We ran DFT-PBEsol on Ca2Y4Pt5Au in I4/mmm and found that its unit cell volume (24 atoms) is 502.6 Å³. When tetragonal SbFeO₃ in P4mm, tetragonal is calculated with rSCAN (remark: not the ground state), the unit-cell volume (5 atoms) is 64.13 Å³. We ran PET-OMAD-S (machine-learned potential) on monoclinic CSi₅ in P2/m, monoclinic and found that its unit cell volume is 195.9 Å³, its number of formula units Z is 2 and its volume per atom is 16.32 Å³. When orthorhombic PtPdGeSi in Pmc2₁, orthorhombic is calculated with MACE-MPA-0 (machine-learned potential), the unit cell volume is 126.2 Å³, the number of formula units Z is 2 and the volume per atom is 15.78 Å³. When rhombohedral VNbMoP₃ in R3, rhombohedral is calculated with hybrid DFT (HSE06), the volume of the conventional unit cell (hexagonal axes) is 256.4 Å³, the number of formula units Z is 3 and the volume per atom is 14.25 Å³. We ran r2SCAN+rVV10 on K2OsBr4F2 in I4/mmm and found that its volume of the unit cell (Z = 2) is 464.2 Å³. We ran HSE03 on orthorhombic Nb₂W₂CN₃ in Pmm2, orthorhombic and found that its unit cell volume (8 atoms) is 83.82 Å³. We ran r2SCAN+rVV10 on BaSrSi in F-43m and found that its unit cell volume is 474.7 Å³, its number of atoms in the cell is 12 and its volume per atom is 39.56 Å³. When triclinic LiAl(SO₃)₂·10H₂O in P1, triclinic is calculated with r2SCAN+rVV10, the unit cell volume (Z = 1) is 310.4 Å³ and the volume per atom is 7.760 Å³. When rhombohedral NiV₃O₆ in R3, rhombohedral is calculated with DFT (r2SCAN), the cell volume (hexagonal axes, 30 atoms) is 291.9 Å³. We ran PET-OMat-S (machine-learned potential) on orthorhombic CoIrNi₂Si₄ in Pmm2, orthorhombic and found that its volume of the conventional unit cell is 96.93 Å³ and its number of atoms in the cell is 8. We ran GFN1-xTB (tight binding) on tetragonal ordered Ga₀.₅Al₀.₅P in P4̄m2, tetragonal and found that its conventional cell volume (4 atoms) is 87.65 Å³ and its volume per atom is 21.91 Å³. When Cd4SSe3 in Pm is calculated with DFT-PBEsol, the unit cell volume (8 atoms) is 218.8 Å³. We ran rev-vdW-DF2 on Ga2S2Se in P-3m1 and found that its unit-cell volume is 114.1 Å³ and its number of atoms in the cell is 5. When orthorhombic ordered Ba₀.₅Sr₀.₅TaO₃ in Amm2, orthorhombic is calculated with DFT-PBEsol, the unit cell volume (20 atoms) is 265.7 Å³. When SrAlGeH in P3m1 is calculated with hybrid DFT (HSE06), the volume of the unit cell is 77.48 Å³ and the number of formula units Z is 1. We ran DFT-PBE on CaMgAsCl in Pmm2 and found that its volume of the conventional unit cell is 98.97 Å³ and its number of formula units Z is 1. We ran DFT (r2SCAN) on rhombohedral Si₅O(AsO₄)₆ in R3̄, rhombohedral and found that its cell volume V (hexagonal axes) is 1419 Å³ and its number of atoms in the cell is 108. When 1T-PtSSe is calculated with PBE+D3(BJ), the unit cell volume is 55.06 Å³ and the number of formula units Z is 1. When Cu2HgIn2Se3S2 in Cm is calculated with PET-OMAD-S (machine-learned potential), the cell volume V is 469.6 Å³, the number of formula units Z is 2 and the volume per atom is 23.48 Å³. When tetragonal LaPd₅P in P4/mmm, tetragonal is calculated with HISS+SOC, the cell volume is 119.2 Å³, the number of atoms in the cell is 7 and the volume per atom is 17.03 Å³. We ran DFT-PBEsol on rhombohedral SrNiF₆ in R3̄m, rhombohedral and found that its cell volume (hexagonal axes, Z = 3) is 290.0 Å³. We ran DFT-PBEsol on Sc3C in R-3m and found that its volume of the unit cell (hexagonal axes, Z = 3) is 229.3 Å³. When LiMo2O4 in Imm2 is calculated with hybrid DFT (HSE06), the volume of the conventional unit cell is 290.6 Å³, the number of formula units Z is 4 and the volume per atom is 10.38 Å³. When MgSc2S4 in R-3m is calculated with PET-OMat-S+D3(BJ) (machine-learned potential), the unit cell volume (hexagonal axes) is 483.0 Å³ and the number of atoms in the cell is 21. When orthorhombic Rb₂Ni₆O₇ in Pnnm, orthorhombic is calculated with PBE+U, the unit cell volume (Z = 2) is 389.4 Å³. When monoclinic AlGe₃C₃N in Pm, monoclinic is calculated with hybrid DFT (HSE06), the unit cell volume (Z = 1) is 92.76 Å³ and the volume per atom is 11.59 Å³. We ran HSEsol on monoclinic Mg₁₂Cd₅InSe₆S₁₂ in Cm, monoclinic and found that its unit cell volume (Z = 4) is 3493 Å³ and its volume per atom is 24.26 Å³. When half-Heusler titanium nickel tin is calculated with MACE-MPA-0 (machine-learned potential), the conventional cell volume (12 atoms) is 210.5 Å³. We ran r2SCAN+rVV10 on orthorhombic NbTaV in Imma, orthorhombic and found that its unit cell volume (12 atoms) is 201.8 Å³. When tetragonal Sr₂RhAuN in P4/mmm, tetragonal is calculated with DFT-PBEsol, the volume of the unit cell (5 atoms) is 106.2 Å³ and the volume per atom is 21.24 Å³. When tetragonal ordered In₀.₆₂₅Ga₀.₃₇₅N in P4̄, tetragonal is calculated with MACE-MPA-0 (machine-learned potential), the conventional cell volume (16 atoms) is 228.9 Å³.